First-principles data

[r2SCAN meta-GGA] rhombohedral PtSr₃NaO₆ in R-3c, rhombohedral: Bader volume averaged over Na sites = 8.0 Å³, Bader volume averaged over Sr sites = 16.3 Å³, Bader volume averaged over Pt sites = 11.5 Å³, Bader volume averaged over O sites = 14.3 Å³
[r2SCAN meta-GGA] RhCuAgZn in F-43m: Bader volume averaged over Rh sites = 16.9 Å³, Bader volume averaged over Cu sites = 11.4 Å³, Bader volume averaged over Ag sites = 15.5 Å³, Bader volume averaged over Zn sites = 11.2 Å³
[r2SCAN meta-GGA] rhombohedral RhNi₃Y₂ in R-3m, rhombohedral: Bader volume averaged over Y sites = 14.5 Å³, Bader volume averaged over Ni sites = 15.1 Å³, Bader volume averaged over Rh sites = 19.9 Å³
[r2SCAN meta-GGA] hexagonal Rh₂La₃CaSi₆ in P6/mmm, hexagonal: Bader volume averaged over Ca sites = 14.0 Å³, Bader volume averaged over La sites = 21.7 Å³, Bader volume averaged over Rh sites = 23.6 Å³, Bader volume averaged over Si sites = 21.8 Å³